Computed values

crystal & symmetry & case & functional & remark & result \\
\hline
ZrFe₄Pt & F4̄3m & - & r²SCAN + SOC & - & spin magnetization 1.38 T \\
In₂GaNSb₂ (112̄0) surface & P3m1 & 10.3 Å slab & r²SCAN & - & E_vac − E_CBM 4.42 eV \\
K₂BaSnSb₂ & Pmc2₁ & 119Sn Mössbauer effect & r²SCAN+rVV10 & - & Sn Mössbauer shift δ (w.r.t. CaSnO₃ or SnO₂) 2.48 mm/s; tin quadrupole splitting Δ 1.14 mm/s; EFG V_zz (Sn) -13.7 ×10²¹ V/m²; asymmetry parameter η of the Sn EFG tensor 0.26 \\
tetragonal NbP(101) on cubic GaSb(110) & - & - & r²SCAN+rVV10 & this method failed a lab check: work of separation & work per unit area to separate the interface into two free surfaces 1.65 J/m^2 \\
α-strontium phosphate & - & Li substitutional on Sr (Li_Sr), Wyckoff position 6c at (0, 0, 0.21) & r²SCAN with HSE06 band edges & further charges may be stable & E_ZPL (electron capture, initial charge 0) 6.06 eV; reorganisation energy λ for electron capture by a centre of charge 0 1.79 eV; mean phonon energy ħω for electron capture at q = 0 68 meV; lower bound on the HR factor for electron capture at charge 0 26.3; classical energy barrier to non-radiative electron capture by the defect in charge state 0 2.55 eV; vertical emission energy for radiative electron capture by the 0 state 4.27 eV \\
CrHfN₂ & R3̄m & - & r²SCAN & - & chromium 3d occupation number per atom 4.5; band center ε_3d − E_F of occupied Cr states -3.60 eV; hafnium 5d occupation number per atom 2.3; band center ε_5d − E_F of occupied Hf states -5.62 eV; nitrogen 2p occupation number per atom 4.2; band center ε_2p − E_F of occupied N states -5.95 eV \\
FeCo3Ga2 & P4/mmm & Cu substituting for Fe, 1 in 4 & r²SCAN & doubtful: the cells may be in different spin or electronic states, so their differences needn't come from the stated change & density of electronic states g(E) within roughly 0.4 eV on either side of the Fermi level 0.469 states/eV per atom; spin polarisation of the electronic states near the Fermi level -24.07 %; net spin magnetization integrated over the cell 16.12 μB \\
Cu₃Ni₃Sn₂ & Fmmm & under biaxial strain of -3% in the (100) plane & GGA-PBEsol & - & frequency of the lowest Γ-point optical mode (negative values denote imaginary frequencies) 75.23 cm^-1 \\